Calculated properties

| Formula | Symmetry | Functional | Result |
|---|---|---|---|
| HfPt<sub>8</sub> | I4/mmm | r2SCAN | calculated density 20.51 g/cm3; energy above the lowest-energy combination of other phases -34 meV per atom; E<sub>coh</sub> per atom 6.32 eV per atom; total DOS at the Fermi energy 0.93 per eV per atom |
| GdPd<sub>7</sub>Si | F-43m | PBE | mean atomic volume 17.0 Å^3/atom |